| Crystal | Symmetry | Case | Theory | Remark | Result |
|---|---|---|---|---|---|
| dysprosium titanium oxide Dy₂TiO₅ | Pnma | at 600 K | r2SCAN | - | intragranular κ_lat along the a axis (grain size 100 nm) 2.2 W m-1 K-1; b-axis κph within one 100 nm crystallite 4.0 W m-1 K-1; single-grain lattice thermal conductivity κl (c axis, 100 nm grain) 2.5 W m-1 K-1 |
| BaBi6O4(PO4)4 | P-1 | at 300 K | r2SCAN | - | intragranular κ_lat along the a axis (grain size 100 nm) 0.92 W m-1 K-1; b-axis κph within one 100 nm crystallite 0.75 W m-1 K-1; single-grain lattice thermal conductivity κl (c axis, 100 nm grain) 0.80 W m-1 K-1 |
| Tl₂MnGeTe₄ | I4̄2m | at 300 K | r2SCAN+rVV10 | - | intragranular κ_lat along the a axis (grain size 100 nm) 0.21 W m-1 K-1; b-axis κph within one 100 nm crystallite 0.21 W m-1 K-1; single-grain lattice thermal conductivity κl (c axis, 100 nm grain) 0.56 W m-1 K-1 |
| barium yttrium fluoride BaYF₅ | C2/c | at 300 K | r2SCAN | - | intragranular κ_lat along the a axis (grain size 100 nm) 2.4 W m-1 K-1; b-axis κph within one 100 nm crystallite 1.3 W m-1 K-1; single-grain lattice thermal conductivity κl (c axis, 100 nm grain) 2.2 W m-1 K-1 |
| alpha-BaAlF₅ | - | at 600 K | r2SCAN | - | intragranular κ_lat along the a axis (grain size 100 nm) 1.2 W m-1 K-1; b-axis κph within one 100 nm crystallite 0.91 W m-1 K-1; single-grain lattice thermal conductivity κl (c axis, 100 nm grain) 0.97 W m-1 K-1 |
| strontium phosphide SrP₃ | C2/m | at 600 K | r2SCAN | - | intragranular κ_lat along the a axis (grain size 100 nm) 0.99 W m-1 K-1; b-axis κph within one 100 nm crystallite 1.2 W m-1 K-1; single-grain lattice thermal conductivity κl (c axis, 100 nm grain) 1.2 W m-1 K-1 |
| Sr3Ga3Ge2NbO14 | P321 | at 600 K | r2SCAN | - | intragranular κ_lat along the a axis (grain size 100 nm) 1.1 W m-1 K-1; b-axis κph within one 100 nm crystallite 1.1 W m-1 K-1; single-grain lattice thermal conductivity κl (c axis, 100 nm grain) 1.4 W m-1 K-1 |
| iron cobalt boride FeCo₂B | Pnma | at 600 K | r2SCAN | metallic, and in good metals electrons carry most of the heat; the lattice part leaves out scattering by electrons, so may be too high | intragranular κ_lat along the a axis (grain size 100 nm) 4.0 W m-1 K-1; b-axis κph within one 100 nm crystallite 4.5 W m-1 K-1; single-grain lattice thermal conductivity κl (c axis, 100 nm grain) 3.4 W m-1 K-1 |
| LaFeAsO | P4/nmm | at 300 K | r2SCAN | - | intragranular κ_lat along the a axis (grain size 100 nm) 9.3 W m-1 K-1; b-axis κph within one 100 nm crystallite 9.3 W m-1 K-1; single-grain lattice thermal conductivity κl (c axis, 100 nm grain) 2.9 W m-1 K-1 |
| Gd₂GeI₂ | P3̄m1 | at 300 K | r2SCAN+rVV10 | - | intragranular κ_lat along the a axis (grain size 100 nm) 4.8 W m-1 K-1; b-axis κph within one 100 nm crystallite 4.8 W m-1 K-1; single-grain lattice thermal conductivity κl (c axis, 100 nm grain) 0.48 W m-1 K-1 |
| SrGe2O5 | Cmce | at 300 K | r2SCAN | - | intragranular κ_lat along the a axis (grain size 100 nm) 4.0 W m-1 K-1; b-axis κph within one 100 nm crystallite 2.2 W m-1 K-1; single-grain lattice thermal conductivity κl (c axis, 100 nm grain) 1.4 W m-1 K-1 |
| AgInGeSe4 | I-4 | at 600 K | r2SCAN+rVV10 | - | intragranular κ_lat along the a axis (grain size 100 nm) 0.79 W m-1 K-1; b-axis κph within one 100 nm crystallite 0.79 W m-1 K-1; single-grain lattice thermal conductivity κl (c axis, 100 nm grain) 0.69 W m-1 K-1 |
| barium aluminum antimonide Ba₃AlSb₃ | Cmce | at 300 K | r2SCAN+rVV10 | - | intragranular κ_lat along the a axis (grain size 100 nm) 0.75 W m-1 K-1; b-axis κph within one 100 nm crystallite 0.92 W m-1 K-1; single-grain lattice thermal conductivity κl (c axis, 100 nm grain) 0.91 W m-1 K-1 |
| Ba₂MgB₆O₁₂ | R3̄ | at 600 K | r2SCAN | - | intragranular κ_lat along the a axis (grain size 100 nm) 1.6 W m-1 K-1; b-axis κph within one 100 nm crystallite 1.6 W m-1 K-1 |
| Gd₃CuSiS₇ | P6₃ | at 300 K | r2SCAN | - | intragranular κ_lat along the a axis (grain size 100 nm) 1.3 W m-1 K-1; b-axis κph within one 100 nm crystallite 1.3 W m-1 K-1; single-grain lattice thermal conductivity κl (c axis, 100 nm grain) 1.9 W m-1 K-1 |
| AcHICl | R3m | at 600 K | r2SCAN+rVV10 | - | intragranular κ_lat along the a axis (grain size 100 nm) 2.0 W m-1 K-1; b-axis κph within one 100 nm crystallite 2.0 W m-1 K-1; single-grain lattice thermal conductivity κl (c axis, 100 nm grain) 0.28 W m-1 K-1 |
| beryllium indium selenide BeIn₂Se₄ | I4̄2m | at 600 K | r2SCAN+rVV10 | - | intragranular κ_lat along the a axis (grain size 100 nm) 1.8 W m-1 K-1; b-axis κph within one 100 nm crystallite 1.8 W m-1 K-1; single-grain lattice thermal conductivity κl (c axis, 100 nm grain) 2.2 W m-1 K-1 |
| barium gallium telluride BaGa₂Te₄ | P4/nbm | at 600 K | r2SCAN+rVV10 | - | intragranular κ_lat along the a axis (grain size 100 nm) 0.60 W m-1 K-1; b-axis κph within one 100 nm crystallite 0.60 W m-1 K-1; single-grain lattice thermal conductivity κl (c axis, 100 nm grain) 1.0 W m-1 K-1 |
| V(CO₃)₂ | P2₁/c | at 300 K | r2SCAN+U | - | intragranular κ_lat along the a axis (grain size 100 nm) 4.2 W m-1 K-1; b-axis κph within one 100 nm crystallite 1.4 W m-1 K-1; single-grain lattice thermal conductivity κl (c axis, 100 nm grain) 3.4 W m-1 K-1 |
| tantalum sulfide TaS₃ | C2/m | at 600 K | r2SCAN+rVV10 | metallic, and in good metals electrons carry most of the heat; the lattice part leaves out scattering by electrons, so may be too high | intragranular κ_lat along the a axis (grain size 100 nm) 0.46 W m-1 K-1; b-axis κph within one 100 nm crystallite 6.7 W m-1 K-1; single-grain lattice thermal conductivity κl (c axis, 100 nm grain) 1.2 W m-1 K-1 |
| LaYO2Se | P21/m | at 600 K | r2SCAN | - | intragranular κ_lat along the a axis (grain size 100 nm) 1.4 W m-1 K-1; b-axis κph within one 100 nm crystallite 3.6 W m-1 K-1; single-grain lattice thermal conductivity κl (c axis, 100 nm grain) 2.1 W m-1 K-1 |
| Ba4PdO6 | R-3c | at 300 K | r2SCAN | - | intragranular κ_lat along the a axis (grain size 100 nm) 2.0 W m-1 K-1; b-axis κph within one 100 nm crystallite 2.0 W m-1 K-1; single-grain lattice thermal conductivity κl (c axis, 100 nm grain) 2.5 W m-1 K-1 |
| BiCrGeO₆ | P4₂nm | at 300 K | r2SCAN+U | - | intragranular κ_lat along the a axis (grain size 100 nm) 8.7 W m-1 K-1; b-axis κph within one 100 nm crystallite 8.7 W m-1 K-1; single-grain lattice thermal conductivity κl (c axis, 100 nm grain) 7.9 W m-1 K-1 |
| strontium calcium manganese oxide Sr₃CaMnO₆ | R3̄c | at 600 K | r2SCAN+U | - | intragranular κ_lat along the a axis (grain size 100 nm) 2.3 W m-1 K-1; b-axis κph within one 100 nm crystallite 2.3 W m-1 K-1; single-grain lattice thermal conductivity κl (c axis, 100 nm grain) 3.8 W m-1 K-1 |
| radium iron selenide RaFe₂Se₄ | I4/m | at 600 K | r2SCAN+rVV10 | - | intragranular κ_lat along the a axis (grain size 100 nm) 0.34 W m-1 K-1; b-axis κph within one 100 nm crystallite 0.34 W m-1 K-1; single-grain lattice thermal conductivity κl (c axis, 100 nm grain) 1.1 W m-1 K-1 |
| barium aluminum phosphide Ba₃Al₂P₄ | C2/c | at 600 K | r2SCAN+rVV10 | - | intragranular κ_lat along the a axis (grain size 100 nm) 0.78 W m-1 K-1; b-axis κph within one 100 nm crystallite 0.91 W m-1 K-1; single-grain lattice thermal conductivity κl (c axis, 100 nm grain) 0.81 W m-1 K-1 |
| sodium strontium plutonium oxide NaSr₂PuO₆ | P2₁/c | at 300 K | r2SCAN | - | intragranular κ_lat along the a axis (grain size 100 nm) 1.9 W m-1 K-1; b-axis κph within one 100 nm crystallite 1.7 W m-1 K-1; single-grain lattice thermal conductivity κl (c axis, 100 nm grain) 1.8 W m-1 K-1 |
| Cu₂CdSiSe₄ | I4̄2m | at 300 K | r2SCAN | - | intragranular κ_lat along the a axis (grain size 100 nm) 1.7 W m-1 K-1; b-axis κph within one 100 nm crystallite 1.7 W m-1 K-1; single-grain lattice thermal conductivity κl (c axis, 100 nm grain) 1.3 W m-1 K-1 |
| MgCoSiO₄ | Pnma | at 300 K | r2SCAN+U | - | intragranular κ_lat along the a axis (grain size 100 nm) 3.4 W m-1 K-1; b-axis κph within one 100 nm crystallite 6.3 W m-1 K-1; single-grain lattice thermal conductivity κl (c axis, 100 nm grain) 6.7 W m-1 K-1 |
| K3Ba2US6 | C2/m | at 300 K | r2SCAN+rVV10 | - | intragranular κ_lat along the a axis (grain size 100 nm) 1.4 W m-1 K-1; b-axis κph within one 100 nm crystallite 1.3 W m-1 K-1; single-grain lattice thermal conductivity κl (c axis, 100 nm grain) 0.89 W m-1 K-1 |
| Be2SnSiP4 | I-4 | at 300 K | r2SCAN | - | intragranular κ_lat along the a axis (grain size 100 nm) 13 W m-1 K-1; b-axis κph within one 100 nm crystallite 13 W m-1 K-1; single-grain lattice thermal conductivity κl (c axis, 100 nm grain) 9.4 W m-1 K-1 |
| clinopyroxene SrMnGe₂O₆ | - | at 600 K | r2SCAN+U | - | intragranular κ_lat along the a axis (grain size 100 nm) 2.1 W m-1 K-1; b-axis κph within one 100 nm crystallite 1.8 W m-1 K-1; single-grain lattice thermal conductivity κl (c axis, 100 nm grain) 2.4 W m-1 K-1 |